{"compound": "PdSb2/AlGaAs2(001)", "method": "r2SCAN with HSE06 band edges", "remark": "this method failed its lab check", "n-type SBH [eV]": 1.14}
{"compound": "RhZn3", "space_group": "I4/mmm", "method": "r²SCAN", "shear modulus G [GPa]": 49, "Young modulus [GPa]": 132}
{"compound": "AgGa5Te8", "space_group": "P-42m", "method": "r²SCAN", "Eg (r2SCAN, no SOC) [eV]": 0.61}
{"compound": "AuSn3Se2", "space_group": "I4/mmm", "method": "r2SCAN+rVV10", "5d-projected electron count per Au site in the occupied bands": 9.6, "occupied Au 5d band center relative to the Fermi level [eV]": -4.95, "5s-projected electron count per Sn site in the occupied bands": 1.8, "occupied Sn 5s band center relative to the Fermi level [eV]": -6.64, "5p-projected electron count per Sn site in the occupied bands": 2.1, "4p-projected electron count per Se site in the occupied bands": 4.4}
{"compound": "In0.625Mo0.375P", "space_group": "F-43m", "system": "random alloy", "method": "r2SCAN+rVV10", "remark": "The cell didn't keep the structure that is given, since its atoms lie 0.42 Å (rms) from their sites, so its values are those of a distorted form", "average length of the indium–phosphorus bonds in this structure [Å]": 2.56, "average length of the molybdenum–phosphorus bonds in this structure [Å]": 2.41}
{"compound": "CaTiAs2", "space_group": "R-3m", "method": "r²SCAN", "energy of the chalcopyrite polymorph relative to this structure [meV/atom]": 300}
{"compound": "ThGeO4", "space_group": "I41/a", "system": "at 300 K", "method": "r²SCAN", "a-axis κph within one 100 nm crystallite [W m-1 K-1]": 5.4, "grain-interior phonon thermal conductivity parallel to b at 100 nm grain size [W m-1 K-1]": 5.4, "lattice thermal conductivity κL of an individual 100 nm crystallite along the c axis [W m-1 K-1]": 4.6}
{"compound": "V6CoAl", "space_group": "Pm-3", "method": "r²SCAN", "3d-projected electron count per V site in the occupied bands": 4.0, "occupied V 3d band center relative to the Fermi level [eV]": -1.75, "3d-projected electron count per Co site in the occupied bands": 7.8, "occupied Co 3d band center relative to the Fermi level [eV]": -2.29, "3p-projected electron count per Al site in the occupied bands": 2.6, "occupied Al 3p band center relative to the Fermi level [eV]": -3.02}